amorphous Si₀.₆₃La₀.₃₂Ti₀.₀₅OxNy (N/(N+O) = 0.35)
functional: a learned potential
density: 4.156 g/cm³
number density: 72.575 atoms/nm³
mean coordination of the cations: 5.083

Sc₃Se₃S [No. 221]
functional: r2SCAN+rVV10
density: 4.47 g/cm³
energy above competing phases: 105 meV/atom
cohesive energy: 5.35 eV/atom
states at Fermi level: 0.24 per eV per atom

Nb4B3C2 [Cmcm]
functional: r²SCAN
density: 7.42 g/cm³
energy above competing phases: -2 meV/atom
cohesive energy: 7.38 eV/atom
states at Fermi level: 0.18 per eV per atom

KHfS₂ [No. 166]
functional: r²SCAN
density: 5.344 g/cm³
mean distance to the nearest neighbour: 2.714 Å
lattice constant a: 3.700 Å
lattice constant c: 22.14 Å
mean distance from the Hf site to its 6 nearest neighbours: 2.590 Å

BaW₃O₉ [No. 51]
functional: r2SCAN+U
density: 7.56 g/cm³

amorphous Mg₀.₆₄Si₀.₃₆OxNy (N/(N+O) = 0.08)
functional: a learned potential
density: 2.807 g/cm³
number density: 84.111 atoms/nm³
mean coordination of the cations: 4.554

SrCu₃O₃ [No. 119]
functional: r²SCAN
density: 5.12 g/cm³
energy above competing phases: 114 meV/atom
cohesive energy: 4.36 eV/atom
states at Fermi level: 0.06 per eV per atom

PtSe₂ [No. 166]
functional: r2SCAN+rVV10
density: 8.63 g/cm³
energy above competing phases: 10 meV/atom
cohesive energy: 4.27 eV/atom
lab value: PtSe2 (P-3m1): density 9.53 g/cm³

AuCrF₇ [No. 2]
functional: r2SCAN+U+rVV10
density: 5.36 g/cm³
energy above competing phases: 5 meV/atom

B₉Co₇₃Y₁₈ glass
functional: r²SCAN
remark: a learned potential made the glass
density: 7.274 g/cm³
formation energy: 0.005 eV/atom

SnGe4Te4Se [R3m]
functional: vdW-DF-cx
density: 6.21 g/cm³
energy above competing phases: 8 meV/atom

SrSiN₂ [No. 15]
functional: r²SCAN
density: 4.63 g/cm³
energy above competing phases: 41 meV/atom
cohesive energy: 5.36 eV/atom